Calculated properties

We ran DFT-PBEsol on 8H-SiC (P6$_{3}$mc, #186) (+0.5% isotropic strain within the (0001) plane) and found that its lowest zone-center optical phonon frequency (negative if imaginary) is 109.7 cm^-1, its average κ$_{L}$ at 300 K is 327.6 W/mK, its lattice thermal conductivity κ$_{⊥}$ (normal to c) at 300 K is 368.5 W/mK, its κ$_{L}$,c(300 K) is 245.8 W/mK and its Tr(κ$_{L}$)/3 at 300 K with zero isotopic mass variance is 368.4 W/mK. When unstrained SiC (6H, P63mc) is measured, the thermal conductivity is 4.9 W/(cm K) (in the basal plane, 298 K) and the thermal conductivity is 273 W/(m K) (single crystal, along c, 300 K, semi-insulating). When unstrained SiC (phase not stated) is measured, the thermal conductivity is 4.9 W/(cm K) (substrate).
When BaCuGa3 (I4mm) is calculated with PET-OMat-S (machine-learned potential), the lowest zone-center optical phonon frequency (negative if imaginary) is 70.85 cm^-1.
When RhCo4Ga5 (P4/mmm) is calculated with DFT-PBEsol, the lowest zone-center optical phonon frequency (negative if imaginary) is 73.14 cm^-1.
When Mg$_{2}$Al$_{2}$S$_{3}$Te$_{2}$ (P-3m1, #164) (-2.4% isotropic strain within the (0001) plane) is calculated with rVV10, the lowest zone-center optical phonon frequency (negative if imaginary) is 31.11 cm^-1.
We ran Hartree-Fock on LiAgGa$_{2}$Te$_{4}$ (I-4, #82) (+3.6% uniaxial deformation along [110]) and found that its lowest zone-center optical phonon frequency (negative if imaginary) is 42.16 cm^-1.
When Ta$_{2}$CuRuNi$_{2}$Ga$_{2}$ (C222, #21) is calculated with DFT-PBEsol, the lowest zone-center optical phonon frequency (negative if imaginary) is 51.76 cm^-1.
When GaAlPSb (Pmc2$_{1}$, #26) (with the lattice vectors of GaAlAsSb) is calculated with PET-OMAD-S (machine-learned potential), the lowest zone-center optical phonon frequency (negative if imaginary) is 56.44 cm^-1.
We ran SevenNet-l3i5 (machine-learned potential) on ordered Hg$_{0.4}$Zn$_{0.6}$S (R3m, #160) (+2% uniaxial deformation along [11-20], cell otherwise fixed) and found that its lowest zone-center optical phonon frequency (negative if imaginary) is 24.55 cm^-1.
When awaruite (Ni$_{3}$Fe) (-1% uniaxial deformation along [110]) is calculated with DFT-HSE06, the lowest zone-center optical phonon frequency (negative if imaginary) is 212.8 cm^-1.
When D022 TaAl$_{3}$ (-1% isotropic strain within the (001) plane) is calculated with BEEF-vdW, the lowest zone-center optical phonon frequency (negative if imaginary) is 159.9 cm^-1.
We ran DFT-r2SCAN on GaAlAs$_{2}$Sb$_{4}$ (Cm, #8) and found that its lowest zone-center optical phonon frequency (negative if imaginary) is 25.76 cm^-1.
When Hf$_{2}$BC (Amm2, #38) is calculated with DFT-PBEsol, the lowest zone-center optical phonon frequency (negative if imaginary) is 154.5 cm^-1.
When Rb$_{3}$K$_{3}$TeS$_{2}$Se$_{3}$ (R3, #146) (+1.5% uniaxial deformation along [1-100], cell otherwise fixed) is calculated with DFT-HSE06, the lowest zone-center optical phonon frequency (negative if imaginary) is 39.42 cm^-1.
We ran DFT-r2SCAN on ReRh2 (Cmcm) and found that its lowest zone-center optical phonon frequency (negative if imaginary) is 101.0 cm^-1.
We ran HSEsol on Pd7Sn (Fm-3m) and found that its lowest zone-center optical phonon frequency (negative if imaginary) is 73.61 cm^-1.
We ran DFT-PBEsol on β-cristobalite SiO$_{2}$ (I-42d, #122) ([110], [001] shear strain component = +3%) and found that its lowest zone-center optical phonon frequency (negative if imaginary) is 126.2 cm^-1.
We ran DFT-PBEsol on InGaAl2N4 (R-3m) and found that its lowest zone-center optical phonon frequency (negative if imaginary) is 104.8 cm^-1, its average κ$_{L}$ at 300 K is 9.759 W/mK, its lattice thermal conductivity κ$_{⊥}$ (normal to c) at 300 K is 11.02 W/mK, its κ$_{L}$,c(300 K) is 7.247 W/mK and its Tr(κ$_{L}$)/3 at 300 K with zero isotopic mass variance is 9.788 W/mK.
When ZnAl$_{2}$SeTe$_{3}$ (P1, #1) is calculated with DFT-r2SCAN, the lowest zone-center optical phonon frequency (negative if imaginary) is 66.09 cm^-1, the mean electronic dielectric constant ε$_{∞}$ is 6.890 and the long-wavelength refractive index n$_{∞}$ averaged over polarisation directions is 2.625.
We ran GFN1-xTB (tight binding) on Ga4NP2As (Cm) (-1.2% biaxial strain in the (001) plane) and found that its lowest zone-center optical phonon frequency (negative if imaginary) is 59.13 cm^-1.
We ran DFT-r2SCAN on w-BN (P63mc) and found that its lowest zone-center optical phonon frequency (negative if imaginary) is 487.3 cm^-1.
We ran DFT-r2SCAN on epsilon1-Cu$_{3}$Ge (-1.5% uniaxial deformation along [001]) and found that its lowest zone-center optical phonon frequency (negative if imaginary) is 108.5 cm^-1.
We ran PET-MAD-S 1.6 (machine-learned potential) on LiBrF$_{4}$ (I-4, #82) (remark: doubtful: it relaxed to a cell whose proportions differ from the given one's by over 8%) and found that its lowest zone-center optical phonon frequency (negative if imaginary) is 123.4 cm^-1.
When CsK$_{2}$InCl$_{6}$ (R3, #146) (+1% isotropic strain within the (0001) plane) is calculated with DFT-PBEsol, the lowest zone-center optical phonon frequency (negative if imaginary) is 40.57 cm^-1, the mean electronic dielectric constant ε$_{∞}$ is 2.556, the long-wavelength refractive index n$_{∞}$ averaged over polarisation directions is 1.599 and the extraordinary minus ordinary refractive index is -0.007.
When montroydite (HgO) ([100], [001] shear strain component = +2.25%) is calculated with rVV10, the lowest zone-center optical phonon frequency (negative if imaginary) is 36.19 cm^-1.